Calculated properties

PBEsol predicts that Cl6 Ga1 K2 Na1 (Fm-3m) (remark: doubtful) has a volume of the conventional unit cell (40 atoms) of 1017 Å³.
PET-OMAD-S (machine-learned potential) gives As2 B2 In1 Sb1 (Imm2) a volume of the conventional unit cell of 224.0 Å³ and a number of formula units Z of 2.
rigid-ion Morse (force field) predicts that CaZnO2 (P-4m2) has a volume of the conventional unit cell of 116.6 Å³ and a number of formula units Z of 2.
r2SCAN gives ScMgRhSn (F-43m) a volume of the conventional unit cell of 283.8 Å³, a number of atoms in the cell of 16 and a volume per atom of 17.74 Å³.
AM05 predicts that Nb₂CAs MAX phase has a volume of the conventional unit cell of 111.7 Å³ and a number of formula units Z of 2.
r2SCAN gives MgLi2SiS4 (I-42m) a volume of the conventional unit cell of 321.6 Å³ and a number of formula units Z of 2.
r2SCAN gives Ca1 F6 Ge2 (C2/c) a volume of the conventional unit cell (Z = 4) of 716.4 Å³.
r²SCAN+rVV10 gives PdAu2Te6 (P-31m) a volume of the conventional unit cell of 228.2 Å³ and a number of formula units Z of 1.
r2SCAN predicts that Cu3 Ni2 Zr1 (Imm2) has a volume of the conventional unit cell (Z = 2) of 153.4 Å³.
r2SCAN gives Pb2TeS (R-3m) a volume of the conventional unit cell (hexagonal axes, 12 atoms) of 366.3 Å³.
PET-OMat-S (machine-learned potential) predicts that In6 Pt1 Sr2 (P-3m1) has a volume of the conventional unit cell (9 atoms) of 242.5 Å³ and a volume per atom of 26.95 Å³.
r²SCAN+D3(BJ) gives Al2 Se1 Te1 (P-6m2) a volume of the conventional unit cell of 224.0 Å³, a number of formula units Z of 2 and a volume per atom of 28.00 Å³.
OFR2 gives C1 Hf1 O1 Zr1 (P4/mmm) a volume of the conventional unit cell (4 atoms) of 48.37 Å³.
MACE-MPA-0 (machine-learned potential) predicts that Co1 Fe2 Mn1 (R-3m) has a volume of the conventional unit cell (hexagonal axes, 12 atoms) of 133.9 Å³.
MACE-MPA-0 (machine-learned potential) predicts that Al3 Ga2 N4 P2 Sc1 (Cm) has a volume of the conventional unit cell of 353.8 Å³ and a number of formula units Z of 2.
EAM (force field) gives Al1 Mo4 W3 (Pmmm) a volume of the conventional unit cell of 128.4 Å³ and a number of atoms in the cell of 8.
PBEsol predicts that Gd2 Mo1 O8 Si1 (I-4) has a volume of the conventional unit cell of 283.7 Å³, a number of atoms in the cell of 24 and a volume per atom of 11.82 Å³.
LDA gives C1 N1 Nb1 Ta1 (R3m) a volume of the conventional unit cell (hexagonal axes) of 128.2 Å³ and a number of atoms in the cell of 12.
LDA gives cubic perovskite BaNbO₃ a volume of the conventional unit cell (Z = 1) of 67.43 Å³.
MACE-MPA-0 (machine-learned potential) predicts that Mg2 Rh2 Si1 (P4/mbm) has a volume of the conventional unit cell of 161.0 Å³ and a number of atoms in the cell of 10.
r²SCANh predicts that Na3Bi2(BO3)3 (P21/c) has a volume of the conventional unit cell of 865.0 Å³, a number of atoms in the cell of 68 and a volume per atom of 12.72 Å³.
HSE06 predicts that C4 Hf1 Ti5 (P3m1) has a volume of the conventional unit cell of 126.3 Å³ and a number of atoms in the cell of 10.
PBEsol gives Al3 Ga1 Nb4 Zr4 (Amm2) a volume of the conventional unit cell (24 atoms) of 451.7 Å³.
r2SCAN gives B2 ScAl a volume of the conventional unit cell (Z = 1) of 38.28 Å³ and a volume per atom of 19.14 Å³.